r2SCAN+U run on orthorhombic NaMn₂O₄ in Cmcm finished: density = 4.74 g/cm³, states at Fermi level = 0.22 per eV per atom
PBEsol run on cubic NaFeH₃ in Pm3̄m finished: density = 3.49 g/cm³, states at Fermi level = 0.77 per eV per atom
r2SCAN run on half-Heusler TaIrSn finished: density = 13.75 g/cm³, energy above competing phases = -182 meV/atom, cohesive energy = 6.73 eV/atom
r2SCAN run on orthorhombic VO₂ in Pnma finished: density = 4.19 g/cm³, energy above competing phases = 85 meV/atom, cohesive energy = 6.00 eV/atom, states at Fermi level = 0.44 per eV per atom [lab value: VO2 (P21/c): cohesive energy = 5.96 eV per atom (heats of formation); VO2 (monoclinic, P21/c): density = 4.65 g/cm³ (X-ray density)]
r2SCAN run on NaCu2NbS4 in P-42m finished: density = 2.96 g/cm³, cohesive energy = 4.29 eV/atom
PBEsol run on hexagonal Ni₃PdIn₂ in P6̄m2 finished: density = 8.955 g/cm³, mean distance to the nearest neighbour = 2.531 Å, lattice constant a = 5.046 Å, lattice constant c = 4.307 Å, mean distance from the Pd site to its 6 nearest neighbours = 2.589 Å
r2SCAN run on Ac2Ti2O7 in Cmc21 finished: density = 7.51 g/cm³, energy above competing phases = -23 meV/atom, cohesive energy = 6.94 eV/atom
r2SCAN run on hexagonal Zr₃Mo₂Si₃B in P6₃/mcm finished: density = 6.67 g/cm³, energy above competing phases = 78 meV/atom, cohesive energy = 6.15 eV/atom, states at Fermi level = 0.42 per eV per atom
PBE run on HfBeSi in P63/mmc finished: density = 8.43 g/cm³, cohesive energy = 5.55 eV/atom, states at Fermi level = 0.13 per eV per atom
r2SCAN+rVV10 run on tetragonal Cs₃Ge₂I₂Cl₅ in I4/mmm finished: density = 3.99 g/cm³, cohesive energy = 3.19 eV/atom
r2SCAN+rVV10 run on orthorhombic BaSrCl₄ in Pmn2₁ finished: density = 3.73 g/cm³, energy above competing phases = 11 meV/atom, cohesive energy = 4.54 eV/atom
r2SCAN+rVV10 run on cubic Cs₃RbAg₄ in Im3̄m finished: density = 4.78 g/cm³, energy above competing phases = 159 meV/atom, cohesive energy = 1.82 eV/atom, states at Fermi level = 0.04 per eV per atom
PBE+U run on rhombohedral MgMn₂F₆ in R3 finished: density = 3.20 g/cm³
r2SCAN+rVV10 run on orthorhombic Tl₂PbO₂ in Cmcm finished: density = 9.65 g/cm³, energy above competing phases = 15 meV/atom, cohesive energy = 3.60 eV/atom
PBE run on tetragonal Pa₂IrSb₄ in P4̄m2 finished: density = 10.64 g/cm³, energy above competing phases = 14 meV/atom, cohesive energy = 5.17 eV/atom, states at Fermi level = 0.45 per eV per atom
PBEsol run on half-Heusler MgNiSb finished: density = 6.257 g/cm³, mean distance to the nearest neighbour = 2.603 Å, lattice constant a = 6.013 Å, mean distance from the Ni site to its 8 nearest neighbours = 2.603 Å [lab value: a = 6.04 Å]